DFT results

| crystal | space group | method | result |
|---|---|---|---|
| U3Pt4Ga2 | C2/m | r2SCAN | energy above hull (E_hull) 0.0 meV/atom; cohesive energy E_c 5.87 eV per atom; D(E_F) 0.67 per eV per atom; γ_bare 14.13 mJ/(mol K²); theoretical density 15.51 g/cm³; formation energy per atom including spin-orbit coupling -0.895 eV per atom |
| hexagonal CaNi4Ga6 | #187 | r2SCAN | energy above hull (E_hull) 70 meV/atom; cohesive energy E_c 3.83 eV per atom; D(E_F) 0.34 per eV per atom; γ_bare 8.7 mJ/(mol K²); theoretical density 7.14 g/cm³ |
| monoclinic Pt2IrTe6 | #12 | r²SCAN+rVV10 | energy above hull (E_hull) 57 meV/atom; cohesive energy E_c 4.24 eV per atom; D(E_F) 0.33 per eV per atom; γ_bare 6.93 mJ/(mol K²); theoretical density 9.27 g/cm³; formation energy per atom including spin-orbit coupling -0.353 eV per atom |
| orthorhombic Sc2InO | #63 | r2SCAN | energy above hull (E_hull) 31 meV/atom; cohesive energy E_c 5.21 eV per atom; D(E_F) 0.41 per eV per atom; γ_bare 3.88 mJ/(mol K²); theoretical density 5.24 g/cm³ |